CuPdSr₂ (space group R3m)
functional: MS0
unit-cell volume (hexagonal axes, 12 atoms): 389.1 Å³

WCoSi (space group Pnma)
functional: DFT-PBEsol
cell volume: 148.1 Å³
number of formula units Z: 4

Ir₂RhNi (space group I4̄m2)
functional: DFT-r2SCAN
cell volume V: 106.1 Å³
number of atoms in the cell: 8

HfNF (space group P2₁/c)
functional: DFT-HSE06
unit cell volume (Z = 4): 149.8 Å³
volume per atom: 12.48 Å³

NbNaSe₂ (space group P6₃/mmc)
functional: r2SCAN+rVV10
volume of the unit cell (8 atoms): 161.1 Å³

ZrZnGa2 (space group P4/mmm)
functional: DFT-r2SCAN
unit cell volume: 66.08 Å³
number of atoms in the cell: 4

Sr4La3Pd17 (space group P-43m)
functional: DFT-r2SCAN
unit cell volume: 472.1 Å³
number of formula units Z: 1

LiLaPtSn (space group F-43m)
functional: DFT-r2SCAN
volume of the unit cell: 334.6 Å³
number of atoms in the cell: 16
volume per atom: 20.91 Å³

Cu₂CeLaO₂Se₂ (space group P4mm)
functional: DFT-r2SCAN
unit-cell volume: 143.4 Å³
number of formula units Z: 1

Ga₂TeSe₂ (space group Cc)
functional: rev-vdW-DF2
unit cell volume (Z = 4): 541.2 Å³

WZrN₂ (space group P6̄)
functional: DFT-PBEsol
conventional cell volume (Z = 3): 138.6 Å³

ZnAuCuGeSe₄ (space group I4̄)
functional: BEEF-vdW
unit cell volume: 395.1 Å³
number of atoms in the cell: 16